{"compound": "CrZrCN", "space_group": "Cm", "method": "PBEsol", "magnetic moment [μB/formula unit]": 0.00}
{"compound": "D019 Co3Mo", "space_group": "P63/mmc, hexagonal", "method": "PBEsol", "remark": "other calculations of this phase find no net moment", "magnetic moment [μB/formula unit]": 0.75}